When IrSbS4 in C2/m (at 600 K) is calculated with r²SCAN+rVV10, the 50% thermal conductivity accumulation frequency at 100 nm grain size is 86 cm⁻¹ and the 90% thermal conductivity accumulation frequency at 100 nm grain size is 149 cm⁻¹.
When Na3BiMg2O6 in C2/m (at 600 K) is calculated with r2SCAN meta-GGA, the 50% thermal conductivity accumulation frequency at 100 nm grain size is 90 cm⁻¹ and the 90% thermal conductivity accumulation frequency at 100 nm grain size is 285 cm⁻¹.
We ran r²SCAN+rVV10 on O3 Pd1 Se1 in P2_1/m (at 300 K) and found that its 50% thermal conductivity accumulation frequency at 100 nm grain size is 66 cm⁻¹ and its 90% thermal conductivity accumulation frequency at 100 nm grain size is 223 cm⁻¹.
We ran r²SCAN+rVV10 on ordered BaAgSb0.5P0.5 in P-6m2 (at 600 K) (remark: These force constants put the top of the spectrum at 240 cm⁻¹, where frozen waves give 228, so the fit is doubtful) and found that its 50% thermal conductivity accumulation frequency at 100 nm grain size is 48 cm⁻¹ and its 90% thermal conductivity accumulation frequency at 100 nm grain size is 99 cm⁻¹.
When CaAl2P2 in P63/mmc (at 300 K) is calculated with r2SCAN meta-GGA, the 50% thermal conductivity accumulation frequency at 100 nm grain size is 138 cm⁻¹ and the 90% thermal conductivity accumulation frequency at 100 nm grain size is 230 cm⁻¹.
We ran r2SCAN meta-GGA on Ag3GeSe2S2 in C2 (at 300 K) and found that its 50% thermal conductivity accumulation frequency at 100 nm grain size is 25 cm⁻¹ and its 90% thermal conductivity accumulation frequency at 100 nm grain size is 65 cm⁻¹.
We ran r2SCAN meta-GGA on La3 O6 Sc1 in R-3 (at 300 K) and found that its 50% thermal conductivity accumulation frequency at 100 nm grain size is 58 cm⁻¹ and its 90% thermal conductivity accumulation frequency at 100 nm grain size is 146 cm⁻¹.
When BiInGa2S6 in C2/c (at 300 K) is calculated with r2SCAN meta-GGA, the 50% thermal conductivity accumulation frequency at 100 nm grain size is 34 cm⁻¹ and the 90% thermal conductivity accumulation frequency at 100 nm grain size is 194 cm⁻¹.
When Mn1 O6 W1 Zn1 in P4_2nm (at 600 K) is calculated with r²SCAN+U, the 50% thermal conductivity accumulation frequency at 100 nm grain size is 80 cm⁻¹ and the 90% thermal conductivity accumulation frequency at 100 nm grain size is 264 cm⁻¹.
When plattnerite (PbO2) (at 600 K) is calculated with r2SCAN meta-GGA, the 50% thermal conductivity accumulation frequency at 100 nm grain size is 78 cm⁻¹ and the 90% thermal conductivity accumulation frequency at 100 nm grain size is 231 cm⁻¹.
We ran r2SCAN meta-GGA on B4 Cu1 O10 Tm2 in P2_1/c (at 600 K) and found that its 50% thermal conductivity accumulation frequency at 100 nm grain size is 86 cm⁻¹ and its 90% thermal conductivity accumulation frequency at 100 nm grain size is 822 cm⁻¹.
When Au2 O4 Sr1 in I4_1/a (at 600 K) is calculated with r2SCAN meta-GGA, the 50% thermal conductivity accumulation frequency at 100 nm grain size is 66 cm⁻¹ and the 90% thermal conductivity accumulation frequency at 100 nm grain size is 166 cm⁻¹.